DFT results

crystal & symmetry & functional & result \\
\hline
TlLuBeF$_6$ & #11 & r2SCAN meta-GGA & number of electrons in occupied 4f states per Lu atom 14; centre of gravity of the occupied Lu 4f states with respect to the top of the valence band -1.18 eV; number of electrons in occupied 2p states per F atom 5.6; centre of gravity of the occupied F 2p states with respect to the top of the valence band -2.91 eV \\
La2Cu2O5 & Cc & r²SCAN+U & number of electrons in occupied 2p states per O atom 5.0; centre of gravity of the occupied O 2p states with respect to the top of the valence band -2.70 eV \\
UNF & #129 & r2SCAN meta-GGA & number of electrons in occupied 2p states per F atom 5.5; centre of gravity of the occupied F 2p states with respect to the top of the valence band -6.78 eV \\
V$_2$CrNi & #123 & r2SCAN meta-GGA & number of electrons in occupied 3d states per V atom 3.9; occupied V 3d band center relative to the Fermi level -2.01 eV; number of electrons in occupied 3d states per Cr atom 5.3; occupied Cr 3d band center relative to the Fermi level -1.94 eV; number of electrons in occupied 3d states per Ni atom 8.7; occupied Ni 3d band center relative to the Fermi level -2.73 eV \\
Y$_4$GaSi$_3$ & #25 & r2SCAN meta-GGA & number of electrons in occupied 4d states per Y atom 2.1; occupied Y 4d band center relative to the Fermi level -2.03 eV; number of electrons in occupied 4s states per Ga atom 1.1; occupied Ga 4s band center relative to the Fermi level -6.56 eV; number of electrons in occupied 4p states per Ga atom 2.4; occupied Ga 4p band center relative to the Fermi level -2.34 eV \\
Ti$_2$Ta$_2$VB$_6$ & #65 & r2SCAN meta-GGA & number of electrons in occupied 2p states per B atom 2.6; occupied B 2p band center relative to the Fermi level -4.62 eV \\
KPuMo$_2$O$_8$ & #164 & r²SCAN+U & number of electrons in occupied 3p states per K atom 6.0; centre of gravity of the occupied K 3p states with respect to the top of the valence band -13.67 eV; number of electrons in occupied 6d states per Pu atom 1.1; centre of gravity of the occupied Pu 6d states with respect to the top of the valence band -5.32 eV; number of electrons in occupied 5f states per Pu atom 5.2; centre of gravity of the occupied Pu 5f states with respect to the top of the valence band -0.81 eV \\
Au$_6$GaGe & #2 & r2SCAN meta-GGA & number of electrons in occupied 5d states per Au atom 9.7; occupied Au 5d band center relative to the Fermi level -4.65 eV; number of electrons in occupied 4s states per Ga atom 1.5; occupied Ga 4s band center relative to the Fermi level -6.51 eV; number of electrons in occupied 4p states per Ga atom 2.3; occupied Ga 4p band center relative to the Fermi level -4.23 eV \\